First-principles data

compound & symmetry & method & result \\
\hline
Co$_2$NiP$_2$O$_8$ & No. 14 & PBE+U & volume of the conventional unit cell (26 atoms) 295.1 Å³ \\
Zr2Pt2GaP & I-42d & r²SCAN+rVV10 & unit cell volume (Z = 4) 456.1 Å³ \\
Cd$_2$HgZnS$_4$ & No. 156 & Stillinger-Weber (force field) & cell volume 188.1 Å³; number of formula units Z 1 \\
Ge$_4$SnSi$_2$C & No. 6 & GFN1-xTB (tight binding) & volume of the unit cell (Z = 1) 161.7 Å³ \\
CdPbO$_2$ & No. 123 & DFT-PBE & unit-cell volume 63.72 Å³; number of atoms in the cell 4 \\
BaCu$_2$Sn$_2$ & No. 129 & DFT-r2SCAN & volume of the conventional unit cell (Z = 2) 235.7 Å³ \\
GaN & P63/mmc & PBE+D3(BJ)-ATM & unit-cell volume 45.52 Å³; number of atoms in the cell 4 \\
ZrTaIr$_2$Si$_2$ & No. 31 & MACE-MPA-0 (machine-learned potential) & unit cell volume (12 atoms) 186.4 Å³ \\
ordered ZrTe$_{0.5}$S$_{0.5}$ & No. 26 & MACE-MPA-0 (machine-learned potential) & unit-cell volume (8 atoms) 177.4 Å³ \\
ordered Zn$_2$Ga$_{0.5}$Al$_{2.5}$S$_6$ & No. 156 & DFT-HSE06 & volume of the conventional unit cell (22 atoms) 430.3 Å³ \\
Hg$_3$Tl$_4$O$_2$ & No. 12 & r²SCAN+rVV10 & unit cell volume 448.2 Å³; number of atoms in the cell 18 \\
HfC (hafnium carbide) & No. 186 & SevenNet-l3i5 (machine-learned potential) & unit cell volume (Z = 4) 118.4 Å³ \\
Re3Si4Te3 & Im-3m & HSEsol & unit-cell volume 702.0 Å³; number of formula units Z 4; volume per atom 17.55 Å³ \\
CuCoAs$_2$O$_7$ & No. 1 & r²SCAN+U & unit cell volume 131.9 Å³; number of atoms in the cell 11 \\
NbVTa$_2$ & No. 225 & OFR2 & unit-cell volume 266.2 Å³; number of atoms in the cell 16; volume per atom 16.64 Å³ \\
GaAl$_6$BN$_8$ & No. 216 & DFT-PBEsol & volume of the conventional unit cell (64 atoms) 640.2 Å³; volume per atom 10.00 Å³ \\